Computed values

We ran r2SCAN+rVV10 shifted to the HSE06 gap on C4H6O4Zn (P21/c, monoclinic) and found that its refractive index at 589 nm (at 45° from c) is 1.51, its refractive index at 589 nm (along b) is 1.58 and its refractive index at 589 nm (at 32° from a) is 1.62.
When Hf2N2O (C2/m, monoclinic) is calculated with r2SCAN shifted to the HSE06 gap, the refractive index at 589 nm (nearly perpendicular to the bc plane) is 2.58, the refractive index at 589 nm (along b) is 2.66 and the refractive index at 589 nm (at 4° from c) is 2.71.
When NaB6C6N12H30I (R-3, rhombohedral) is calculated with r2SCAN+rVV10 shifted to the HSE06 gap, the refractive index at 589 nm (across c) is 1.59 and the refractive index at 589 nm (along c) is 1.75.
When O4PPu monazite is calculated with r2SCAN shifted to the HSE06 gap, the refractive index at 589 nm (along b) is 1.83, the refractive index at 589 nm (nearly perpendicular to the ab plane) is 1.83 and the refractive index at 589 nm (at 9° from a) is 1.85.
When Lu3AlO6 (R-3) is calculated with r2SCAN shifted to the HSE06 gap, the refractive index at 589 nm (across c) is 1.93 and the refractive index at 589 nm (along c) is 1.92.
When Br4Os (Pbca, orthorhombic) is calculated with r2SCAN+rVV10 shifted to the HSE06 gap, the refractive index at 589 nm (along a) is 1.76, the refractive index at 589 nm (along b) is 2.81 and the refractive index at 589 nm (along c) is 2.78.
We ran r2SCAN+rVV10 shifted to the HSE06 gap on C7H5I2O2Re (C2/m, monoclinic) and found that its refractive index at 589 nm (along b) is 2.03, its refractive index at 589 nm (nearly perpendicular to the bc plane) is 2.07 and its refractive index at 589 nm (at 9° from c) is 2.23.
When BiLaO3 (C2/c, monoclinic) is calculated with r2SCAN shifted to the HSE06 gap, the refractive index at 589 nm (along b) is 2.07, the refractive index at 589 nm (at 50° from a) is 2.11 and the refractive index at 589 nm (at 31° from c) is 2.13.